formula; symmetry; system; functional; result
fcc Rh; -; +2% biaxial strain in the (110) plane, other dimensions held; TPSS; "D(E) averaged from about 0.2 eV below to about 0.2 eV above E_F 1.420 states/eV per atom; average electron speed at the Fermi level 5.677 10⁵ m/s; strain energy per atom 22.29 meV per atom; avg. in-plane stress (+ = tension) 12.30 GPa"
AgNb4; I4/m; on the lattice of Mo4Ag; DFT-r2SCAN; "D(E) averaged from about 0.2 eV below to about 0.2 eV above E_F 0.860 states/eV per atom; G_Hill 69.53 GPa; E_Hill 191.1 GPa; C11 348.2 GPa; C12 189.5 GPa; C13 215.8 GPa"
BaIn3Zn; I4mm; -; WC; D(E) averaged from about 0.2 eV below to about 0.2 eV above E_F 0.374 states/eV per atom
Mo3TaTi2; Cmmm; +2% uniaxial strain along [100]; DFT-HSE06; D(E) averaged from about 0.2 eV below to about 0.2 eV above E_F 1.055 states/eV per atom
Cu2Ga3; P-3m1; +2.25% uniaxial strain along [0001], other dimensions held; AM05; "D(E) averaged from about 0.2 eV below to about 0.2 eV above E_F 0.368 states/eV per atom; strain energy per atom 3.552 meV per atom; uniaxial normal stress (compression negative) 3.205 GPa"
Ti3TaCN3; P4/mmm; -; r²SCAN+SOC; D(E) averaged from about 0.2 eV below to about 0.2 eV above E_F 0.380 states/eV per atom
Ge9Pb; Cm; -; GFN1-xTB (tight binding); D(E) averaged from about 0.2 eV below to about 0.2 eV above E_F 0.044 states/eV per atom
In2Zr3; R-3m; on the lattice of Ti3In2; r²SCAN-L; D(E) averaged from about 0.2 eV below to about 0.2 eV above E_F 0.865 states/eV per atom
Au6BiSc; P4/mmm; -; DFT-r2SCAN; D(E) averaged from about 0.2 eV below to about 0.2 eV above E_F 0.425 states/eV per atom
NbPt2; Immm; -0.8% biaxial strain in the (001) plane; DFT-r2SCAN; "D(E) averaged from about 0.2 eV below to about 0.2 eV above E_F 0.502 states/eV per atom; average electron speed at the Fermi level 6.614 10⁵ m/s; strain energy per atom 3.050 meV per atom; avg. in-plane stress (+ = tension) -3.993 GPa"
Ni7Pd2; P-31m; -; DFT (LDA); "D(E) averaged from about 0.2 eV below to about 0.2 eV above E_F 1.729 states/eV per atom; DOS spin polarization near E_F -79.06 %; highest spin moment of any atom 0.675 Bohr magnetons"
AgPd2Sb; -; (110) film, about 9 Å thick (on the ordered crystal's own axes), with Au for the outermost Ag; mBEEF; D(E) averaged from about 0.2 eV below to about 0.2 eV above E_F 0.512 states/eV per atom